Simulation summary

compound & space group & system & method & remark & result \\
\hline
InBi(001) on a TiC(100) substrate & - & - & r2SCAN+rVV10 & - & work of separation 0.515 J/m²; shortest distance across 2.43 Å; contact potential -0.0753 eV \\
PtAl4Ga & P4/mmm & - & r2SCAN & - & resistivity times mean free path, ρλ (along c) 18.67 10⁻¹⁶ Ω m² \\
Sc3Zn9Al2 & Immm & - & r2SCAN & - & unscreened plasma energy of free electrons 4.25 eV; least unscreened plasma energy over polarisations 3.81 eV; lowest plasmon 13.74 eV; plasmonic quality −ε1/ε2 at 633 nm 0.16; sunlight absorbed by an opaque piece 39 %; daylight through a 10 nm film 24 % \\
Rb4STe & R-3m & - & r2SCAN & doubtful & hole mass (harmonic mean over directions) 2.679 m_e \\
MnNiZn2 & I4/mmm & - & r2SCAN & - & states at the Fermi level per eV per atom of its element (Mn 3d) 0.62; states at the Fermi level per eV per atom of its element (Ni 3d) 0.42; states at the Fermi level per eV per atom of its element (Zn 3d) 0.008 \\
YNi2Ga3 & P6/mmm & - & r2SCAN & - & states at the Fermi level per eV per atom of its element (Y 4d) 0.65; states at the Fermi level per eV per atom of its element (Ni 3d) 0.68; states at the Fermi level per eV per atom of its element (Ga 4s) 0.023; states at the Fermi level per eV per atom of its element (Ga 4p) 0.38 \\
HgZn2S3(110) & Cmc21 & 7.6 Å film & r2SCAN+D4 & - & surface energy 0.47 J/m² \\
InGaAl2O6 & C2/c & at 300 K & r2SCAN & - & frequency below which heat is carried in 100 nm grains (50%) 90 cm-1; frequency below which heat is carried in 100 nm grains (90%) 343 cm-1 \\
Y3MnGaS7 & P63 & - & r2SCAN & - & largest spin moment within a sphere 4.18 μB; mean spin splitting in the top 1 eV of filled states 0.015 eV; mean spin splitting in the bottom 1 eV of empty states 0.022 eV; best other order less best altermagnet 0.1 meV per magnetic atom \\
KLiTmF5 & P21/c & at 300 K & r2SCAN & - & frequency below which heat is carried in 100 nm grains (50%) 54 cm-1; frequency below which heat is carried in 100 nm grains (90%) 169 cm-1 \\
amorphous Si54Ca27La19 oxide & - & - & r2SCAN+rVV10 & a learned potential made the glass; this method failed its lab check; its conductivities tend to be low & Allen-Feldman thermal conductivity (100 K) 0.384 W/(m K); Allen-Feldman thermal conductivity (150 K) 0.507 W/(m K); Allen-Feldman thermal conductivity (200 K) 0.585 W/(m K); Allen-Feldman thermal conductivity (250 K) 0.640 W/(m K); Allen-Feldman thermal conductivity (400 K) 0.732 W/(m K); Allen-Feldman thermal conductivity (500 K) 0.765 W/(m K) \\
Zn3MnO4 & P-43m & - & r2SCAN+U & - & bulk modulus 142 GPa \\
CeCmO4 & I41/amd & - & r2SCAN & - & volume 13.2 Å³ per atom \\
VO2 & Pbcn & - & r2SCAN & - & largest atomic moment 1.17 μB; magnetisation 0.40 T; size of the spin polarisation at Fermi level 100 %; lead of parallel spins over the best other order 10 meV per magnetic atom \\
TiRu3B2 & Amm2 & - & r2SCAN & - & volume 11.2 Å³ per atom \\
Mg2Rh3Ir3B4 & Pm & 193Ir Mössbauer spectroscopy & r2SCAN & - & mean isomer shift against Ir metal -0.26 mm/s \\
Lu3BiMo2O12(013) & P2 & - & r2SCAN+U & - & surface energy 0.79 J/m² \\
Ag2CdSnSe3S & Cm & - & r2SCAN+rVV10 & - & shear modulus 11.9 GPa; Young's modulus 33.3 GPa; Poisson ratio 0.40; density 5.58 g/cm³; hydrostatic bulk modulus 53.3 GPa; universal anisotropy index 1.2 \\
CaZn2Al2 & Fmmm & - & PBEsol & - & density of states within about 0.4 eV of the Fermi level 0.354 states/eV per atom \\
Ba2ScPuO6 & P-1 & - & HSE06 & - & computed band gap 2.94 eV \\
ScPd5 & Cmmm & - & r2SCAN & - & interband ε2 (3 eV) 16; interband ε2 (5 eV) 7.0 \\
NaLa2Ga3GeAs4O2 & P21/m & - & HSE06 & - & computed least direct gap 0.75 eV; density 5.32 g/cm³; energy above competing phases 4 meV/atom \\
Y3Ge4(010) & Cmcm & Y termination above 2 Ge & r2SCAN & - & work function 2.72 eV \\
LiCa7Ge3H3 & Pnma & cobalt substituting for lithium & r2SCAN with HSE06 band edges & further charges may be stable & zero phonon line (electron capture at charge +1) 0.98 eV; relaxation energy (electron capture at charge +1) 0.41 eV; mean phonon energy (electron capture at charge +1) 80 meV; lower bound on the Huang Rhys factor (electron capture at charge +1) 5.1; classical barrier to nonradiative capture (electron capture at charge +1) 0.20 eV; emission peak if radiative (electron capture at charge +1) 0.57 eV \\